DFT results

Calculations on Ca$_{2}$LaInN (space group P4/mmm, tetragonal) with r2SCAN+rVV10 yield a Drude plasma frequency of 2.90 eV, a Fermi-surface rms average of v$_{F}$ of 3.45 ×10⁵ m/s, an electrical resistivity times electron MFP of 23.0 ×10⁻¹⁶ Ω m², a lowest plasma frequency ω$_{p}$ of 2.76 eV, a largest intraband plasma frequency of 2.96 eV and a resistivity scaling figure of merit ρλ for the best axis of 21.0 ×10⁻¹⁶ Ω m².

With PBE0, we obtain for a nearest-neighbor $\mathrm{Y_{Hf}}$–$\mathrm{In_{Hf}}$ pair in m-hafnium oxide a binding energy ($\mathrm{In_{Hf}}$′ + $\mathrm{Y_{Hf}}$′ → ($\mathrm{In_{Hf}}$-$\mathrm{Y_{Hf}}$)′′, energy cost of separating the pair) of -0.16 eV.